First-principles data

r2SCAN+U predicts that triclinic Fe1 Mg1 Mo2 O8 [P1] has a M_tot per f.u. of 0.00 μ_B.
r²SCAN predicts that orthorhombic Mn3 N4 [Pnma] has a M_tot per f.u. of 0.00 μ_B.
WC gives cubic Bi1 Er1 Pt1 [F-43m] (remark: doubtful: the run may have ended in a false, metastable or unconverged electronic or spin state; another spin order may be lower) a M_tot per f.u. of 2.68 μ_B.
r2SCAN+rVV10 predicts that orthorhombic Cl6 Hg1 Pb2 [Pmc2_1] has a M_tot per f.u. of 0.00 μ_B.
HSE predicts that PtNi3 [R-3m] has a M_tot per f.u. of 2.72 μ_B.
r²SCAN gives rhombohedral Rh1 Sn1 Te2 [R-3m] a M_tot per f.u. of 0.00 μ_B.
r²SCAN predicts that tetragonal Ag1 Cd2 Ce1 [P4_2/mmc] (remark: another spin order may be lower) has a M_tot per f.u. of 1.42 μ_B.
r²SCAN gives monoclinic Li2 Pb1 Pu1 Se4 [P2/m] a M_tot per f.u. of 0.00 μ_B.
HSE predicts that chalcopyrite BeSnAs2 [I-42d] has a M_tot per f.u. of 0.00 μ_B.
r²SCAN predicts that orthorhombic Al6 Ce1 Co3 [Pmma] has a M_tot per f.u. of 1.23 μ_B.
rev-vdW-DF2 gives orthorhombic caustic soda a M_tot per f.u. of 0.00 μ_B.
r2SCAN+rVV10 predicts that Cu2InAlSe2S2 [P1] has a M_tot per f.u. of 0.00 μ_B.